DFT results

Formula	Symmetry	Case	Theory	Result
Fe₄Ti₃Si	Im3̄m, cubic	-	PBEsol+DMFT	largest long-lived d-shell local moment in the paramagnetic state 0.101 μB; largest instantaneous d-shell magnetic moment 1.643 μB; quasiparticle mass enhancement 1/Z 1.286
BaIrRh2In4	R-3m	-	PBEsol+DMFT	largest long-lived d-shell local moment in the paramagnetic state 0.061 μB; largest instantaneous d-shell magnetic moment 1.139 μB; quasiparticle mass enhancement 1/Z 1.059
MnAl12	Im-3	-	PBEsol+DMFT	largest long-lived d-shell local moment in the paramagnetic state 0.208 μB; largest instantaneous d-shell magnetic moment 1.948 μB; quasiparticle mass enhancement 1/Z 1.087
Ca₂MgCo₂	Immm, orthorhombic	-	PBEsol+DMFT	largest long-lived d-shell local moment in the paramagnetic state 0.655 μB; largest instantaneous d-shell magnetic moment 1.413 μB; quasiparticle mass enhancement 1/Z 2.153
L21 Co₂MnGa	-	Re_Mn, x_Re = 25%	PBEsol+DMFT	largest long-lived d-shell local moment in the paramagnetic state 3.449 μB; largest instantaneous d-shell magnetic moment 3.626 μB
NiSi	Pmmn, orthorhombic	[001], [010] shear strain component = +1.12%	PBEsol+DMFT	largest long-lived d-shell local moment in the paramagnetic state 0.025 μB; largest instantaneous d-shell magnetic moment 0.968 μB; quasiparticle mass enhancement 1/Z 1.112
La2Co5IrRh4	C2/m	-	PBEsol+DMFT	largest long-lived d-shell local moment in the paramagnetic state 1.216 μB; largest instantaneous d-shell magnetic moment 1.762 μB; quasiparticle mass enhancement 1/Z 2.113
TiCr₂Co₉	P4/mmm, tetragonal	-	PBEsol+DMFT	largest long-lived d-shell local moment in the paramagnetic state 0.245 μB; largest instantaneous d-shell magnetic moment 2.041 μB; quasiparticle mass enhancement 1/Z 1.525